In2TeSe4 [I4/m], holes; r²SCAN + SOC; thermopower at 300 K for a doping level of 1e+18 cm⁻³: 744 μV K⁻¹; thermopower at 300 K for a doping level of 1e+19 cm⁻³: 546 μV K⁻¹; thermopower at 300 K for a doping level of 1e+20 cm⁻³: 348 μV K⁻¹; thermopower at 300 K for a doping level of 1e+21 cm⁻³: 153 μV K⁻¹
CsPO3 [Pnma], holes in the valence band; HSE06 + SOC (remark: The holes are so heavy that they may hop rather than move in bands, which the calculation assumes); thermopower at 300 K for a doping level of 1e+18 cm⁻³: 734 μV K⁻¹; thermopower at 300 K for a doping level of 1e+19 cm⁻³: 536 μV K⁻¹; thermopower at 300 K for a doping level of 1e+20 cm⁻³: 340 μV K⁻¹; thermopower at 300 K for a doping level of 1e+21 cm⁻³: 159 μV K⁻¹
MgTi2O5 [Cmc21], holes; r²SCAN + SOC; thermopower at 300 K for a doping level of 1e+18 cm⁻³: 700 μV K⁻¹; thermopower at 300 K for a doping level of 1e+19 cm⁻³: 502 μV K⁻¹; thermopower at 300 K for a doping level of 1e+20 cm⁻³: 306 μV K⁻¹; thermopower at 300 K for a doping level of 1e+21 cm⁻³: 130 μV K⁻¹
Al2GeO4 [Ama2], holes; HSE06 + SOC; thermopower at 300 K for a doping level of 1e+18 cm⁻³: 697 μV K⁻¹; thermopower at 300 K for a doping level of 1e+19 cm⁻³: 499 μV K⁻¹; thermopower at 300 K for a doping level of 1e+20 cm⁻³: 303 μV K⁻¹; thermopower at 300 K for a doping level of 1e+21 cm⁻³: 122 μV K⁻¹
SnF4 [I4/mmm], mobile electrons; r²SCAN + SOC; thermopower at 300 K for a doping level of 1e+18 cm⁻³: -421 μV K⁻¹; thermopower at 300 K for a doping level of 1e+19 cm⁻³: -229 μV K⁻¹; thermopower at 300 K for a doping level of 1e+20 cm⁻³: -77 μV K⁻¹
Zn4SeS3 [P-43m], holes in the valence band; HSE06 + SOC; thermopower at 300 K for a doping level of 1e+18 cm⁻³: 527 μV K⁻¹; thermopower at 300 K for a doping level of 1e+19 cm⁻³: 332 μV K⁻¹; thermopower at 300 K for a doping level of 1e+20 cm⁻³: 158 μV K⁻¹; thermopower at 300 K for a doping level of 1e+21 cm⁻³: 63 μV K⁻¹
Zn(AsF6)F [Imma], mobile electrons; HSE06 + SOC; thermopower at 300 K for a doping level of 1e+18 cm⁻³: -444 μV K⁻¹; thermopower at 300 K for a doping level of 1e+19 cm⁻³: -250 μV K⁻¹; thermopower at 300 K for a doping level of 1e+20 cm⁻³: -91 μV K⁻¹; thermopower at 300 K for a doping level of 1e+21 cm⁻³: -22 μV K⁻¹
Sn(BF4)2 [C2/m], holes in the valence band; HSE06 + SOC; thermopower at 300 K for a doping level of 1e+18 cm⁻³: 690 μV K⁻¹; thermopower at 300 K for a doping level of 1e+19 cm⁻³: 491 μV K⁻¹; thermopower at 300 K for a doping level of 1e+20 cm⁻³: 293 μV K⁻¹; thermopower at 300 K for a doping level of 1e+21 cm⁻³: 103 μV K⁻¹
Na4MgSi2Se6 [C2], mobile electrons; HSE06 + SOC; thermopower at 300 K for a doping level of 1e+18 cm⁻³: -568 μV K⁻¹; thermopower at 300 K for a doping level of 1e+19 cm⁻³: -371 μV K⁻¹; thermopower at 300 K for a doping level of 1e+20 cm⁻³: -187 μV K⁻¹; thermopower at 300 K for a doping level of 1e+21 cm⁻³: -54 μV K⁻¹
Zn2NBr [Pna21], mobile electrons; HSE06 + SOC; thermopower at 300 K for a doping level of 1e+18 cm⁻³: -310 μV K⁻¹; thermopower at 300 K for a doping level of 1e+19 cm⁻³: -133 μV K⁻¹; thermopower at 300 K for a doping level of 1e+20 cm⁻³: -35 μV K⁻¹
kurgantaite (SrCaB5O9Cl·H2O), holes in the valence band; HSE06 + SOC; thermopower at 300 K for a doping level of 1e+18 cm⁻³: 702 μV K⁻¹; thermopower at 300 K for a doping level of 1e+19 cm⁻³: 504 μV K⁻¹; thermopower at 300 K for a doping level of 1e+20 cm⁻³: 307 μV K⁻¹; thermopower at 300 K for a doping level of 1e+21 cm⁻³: 120 μV K⁻¹
Ca3MoO6 [C2/m], holes in the valence band; HSE06 + SOC (remark: The holes are so heavy that they may hop rather than move in bands, which the calculation assumes); thermopower at 300 K for a doping level of 1e+18 cm⁻³: 807 μV K⁻¹; thermopower at 300 K for a doping level of 1e+19 cm⁻³: 609 μV K⁻¹; thermopower at 300 K for a doping level of 1e+20 cm⁻³: 410 μV K⁻¹; thermopower at 300 K for a doping level of 1e+21 cm⁻³: 212 μV K⁻¹